Q: What does r2SCAN shifted to the HSE06 gap give for cubic TaP$_2$O$_7$ in Pa-3?
A: The direct absorption coefficient at 589 nm is 24 per μm and the photovoltaic efficiency limit of a 0.5 μm film from direct optical transitions is 22.2 %.

Task: estimate the r2SCAN+rVV10 shifted to the HSE06 gap result for cubic KNaTlSb in F-43m.
Answer: direct absorption coefficient at 589 nm 57 per μm and photovoltaic efficiency limit of a 0.5 μm film from direct optical transitions 2.9 %

Q: What does r2SCAN shifted to the HSE06 gap give for Ag3Sn2Si3P6 in I-43m?
A: The direct absorption coefficient at 589 nm is 10 per μm and the photovoltaic efficiency limit of a 0.5 μm film from direct optical transitions is 14.8 %.